First-principles data

domeykite (Cu3As) by DFT-r2SCAN → α_V/3 at 300 K (r2SCAN, full QHA) 20.3 10⁻⁶/K, percentage of the positive CTE contribution offset by negative-Grüneisen modes at 300 K (r2SCAN) 0.00 %
3C-SiC, Al hopping between interstitial positions, +3 charge state by DFT-r2SCAN (remark: this method missed its lab check) → migration energy E_m for 3D transport 3.07 eV